Calculations on ordered In₀.₅Al₀.₅P (No. 160) with PET-OMAD-S (machine-learned potential) yield a volume of the conventional unit cell (hexagonal axes) of 548.1 Å³ and a number of atoms in the cell of 24.

Calculations on CSi₇ (No. 115) with SevenNet-0 (machine-learned potential) yield a volume of the conventional unit cell (8 atoms) of 137.9 Å³.

Calculations on Sc₄CoRu (No. 97) with r2SCAN yield a unit cell volume (12 atoms) of 230.5 Å³ and a volume per atom of 19.21 Å³.

With r²SCAN+rVV10, we obtain for KSmIn₂I₆ (No. 146) a volume of the conventional unit cell (hexagonal axes, 30 atoms) of 1353 Å³ and a volume per atom of 45.11 Å³.

With HSE06, we obtain for ScPtAg (I4mm) a unit cell volume (Z = 2) of 107.2 Å³ and a volume per atom of 17.87 Å³.

Calculations on C₁₀H₁₅N₃S₈ (No. 1) with HSE06+D3 yield a unit cell volume (36 atoms) of 467.2 Å³ and a volume per atom of 12.98 Å³.

With r²SCAN+U, we obtain for V₂O(PO₄)₂F₂ (No. 107) a unit-cell volume of 427.5 Å³, a number of atoms in the cell of 30 and a volume per atom of 14.25 Å³.

With r²SCAN+U, we obtain for Cs₃V₇O₁₆ (No. 160) a cell volume V (hexagonal axes, Z = 3) of 1498 Å³.

Calculations on Sc4Co3 (R-3m) with r2SCAN yield a cell volume (hexagonal axes) of 351.3 Å³ and a number of formula units Z of 3.

With PBEsol, we obtain for HfSiC₂ (No. 156) a unit cell volume of 103.6 Å³, a number of atoms in the cell of 8 and a volume per atom of 12.95 Å³.

Calculations on Sn2ZnSe3 (I4/mmm) with PBE yield a volume of the conventional unit cell of 310.6 Å³ and a number of formula units Z of 2.

Calculations on SrTa₂P₂O₁₁ (No. 8) with PBEsol yield a unit cell volume of 442.6 Å³ and a number of atoms in the cell of 32.

With r2SCAN, we obtain for NaCuS2 (P4/nmm) a cell volume (Z = 2) of 157.6 Å³.

With r2SCAN, we obtain for La6Rh4Ag (Cmcm) a volume of the unit cell of 1228 Å³ and a number of formula units Z of 4.

With PBEsol, we obtain for Pd₆CoAl₂ (No. 69) a unit cell volume of 498.9 Å³, a number of atoms in the cell of 36 and a volume per atom of 13.86 Å³.

With r2SCAN, we obtain for HfSi (Fm-3m) a volume of the conventional unit cell (Z = 4) of 152.5 Å³.